{"formula": "tetragonal CdSc₂CSn", "sg": "P4/mmm", "xc": "WC", "cell volume [Å³]": 90.66, "number of atoms in the cell": 5}
{"formula": "orthorhombic Ru₄SiGe", "sg": "Pmn2₁", "xc": "r2SCAN", "cell volume [Å³]": 160.4, "number of atoms in the cell": 12}
{"formula": "Ru4SnSi3", "sg": "R3", "xc": "r2SCAN", "cell volume (hexagonal axes) [Å³]": 340.4, "number of formula units Z": 3}
{"formula": "rhombohedral Cu₂Eu₃Se₄", "sg": "R-3m", "xc": "r2SCAN", "cell volume (hexagonal axes, 54 atoms) [Å³]": 1295}
{"formula": "orthorhombic GaIn₂YN₄", "sg": "Pmm2", "xc": "PET-OMAD-S (machine-learned potential)", "cell volume [Å³]": 119.3, "number of formula units Z": 1}
{"formula": "cubic Ni₃CoSi₈", "sg": "Pm-3m", "xc": "PBEsol", "cell volume [Å³]": 153.6, "number of formula units Z": 1, "volume per atom [Å³]": 12.80}
{"formula": "rhombohedral Sb₃AsSe₃", "sg": "R3m", "xc": "LDA", "cell volume (hexagonal axes, 21 atoms) [Å³]": 583.7}
{"formula": "orthorhombic Al₂NiCuRh₂", "sg": "Cmcm", "xc": "PET-OMat-S (machine-learned potential)", "cell volume (24 atoms) [Å³]": 375.0}
{"formula": "Ta2NbSi9C12", "sg": "P31m", "xc": "PBE", "cell volume [Å³]": 276.1, "number of formula units Z": 1}
{"formula": "orthorhombic BiBr", "sg": "Cmcm", "xc": "r²SCAN+rVV10", "cell volume [Å³]": 282.2, "number of atoms in the cell": 8, "volume per atom [Å³]": 35.27}
{"formula": "trigonal Ta₂MnSr₃O₉", "sg": "P-3m1", "xc": "r²SCAN+U+rVV10", "cell volume [Å³]": 197.6, "number of formula units Z": 1, "volume per atom [Å³]": 13.17}
{"formula": "cubic KNaSbNbO₆", "sg": "F-43m", "xc": "RPBE", "cell volume [Å³]": 528.6, "number of atoms in the cell": 40}
{"formula": "hexagonal W₃TaHf₂", "sg": "P6₃/mmc", "xc": "r2SCAN", "cell volume (12 atoms) [Å³]": 223.2}
{"formula": "trigonal BiPb₂", "sg": "P-3m1", "xc": "r2SCAN", "cell volume (3 atoms) [Å³]": 93.93}
{"formula": "cubic SnHfSrBaO₆", "sg": "F-43m", "xc": "HSE06", "cell volume [Å³]": 558.0, "number of formula units Z": 4, "volume per atom [Å³]": 13.95}
{"formula": "trigonal Be₂CaP₂", "sg": "P-3m1", "xc": "r2SCAN", "cell volume [Å³]": 80.10, "number of atoms in the cell": 5}
{"formula": "monoclinic In₆BiNi₂Pd", "sg": "Pm", "xc": "r2SCAN", "cell volume (Z = 1) [Å³]": 224.2}
{"formula": "hexagonal YHI₂", "sg": "P6₃/mmc", "xc": "optB88-vdW", "cell volume (Z = 2) [Å³]": 213.9}
{"formula": "rhombohedral ZrMgP₂", "sg": "R-3m", "xc": "LDA", "cell volume (hexagonal axes) [Å³]": 216.8, "number of formula units Z": 3}
{"formula": "orthorhombic AuNaGe", "sg": "Imm2", "xc": "PBE", "cell volume (Z = 4) [Å³]": 252.1, "volume per atom [Å³]": 21.01}
{"formula": "hexagonal Ni₆UGe₆", "sg": "P6/mmm", "xc": "rVV10", "cell volume (Z = 1) [Å³]": 189.7}
{"formula": "cubic In₂ZnMgF₆", "sg": "Fm-3m", "xc": "HSE06", "cell volume (40 atoms) [Å³]": 562.1}
{"formula": "rhombohedral AlInN₂", "sg": "R3m", "xc": "r2SCAN", "cell volume (hexagonal axes) [Å³]": 155.1, "number of formula units Z": 3}
{"formula": "LaPdGe2", "sg": "Cmcm", "xc": "r2SCAN", "cell volume [Å³]": 338.5, "number of formula units Z": 4}
{"formula": "tetragonal GaCsTe₂", "sg": "I4/mcm", "xc": "r²SCAN+rVV10", "cell volume [Å³]": 583.2, "number of formula units Z": 4}
{"formula": "tetragonal ZnAuHf₂", "sg": "P4/mmm", "xc": "r2SCAN", "cell volume (Z = 1) [Å³]": 74.24}
{"formula": "orthorhombic CaBa₃Te₃Se", "sg": "Amm2", "xc": "PBEsol", "cell volume [Å³]": 602.4, "number of atoms in the cell": 16, "volume per atom [Å³]": 37.65}
{"formula": "SrCaB4C4", "sg": "I422", "xc": "r2SCAN", "cell volume (20 atoms) [Å³]": 226.1, "volume per atom [Å³]": 11.31}
{"formula": "SrGaGeH", "sg": "P3m1", "xc": "r2SCAN", "cell volume (Z = 1) [Å³]": 76.72}
{"formula": "simple cubic Sb", "xc": "r2SCAN", "cell volume [Å³]": 29.45, "number of atoms in the cell": 1}
{"formula": "hexagonal AlAuS₂", "sg": "P6₃/mmc", "xc": "PBEsol+D3(BJ)", "cell volume [Å³]": 147.1, "number of formula units Z": 2}
{"formula": "tetragonal HfCuRbN₂", "sg": "P-4m2", "xc": "PBE", "cell volume (5 atoms) [Å³]": 94.80, "volume per atom [Å³]": 18.96}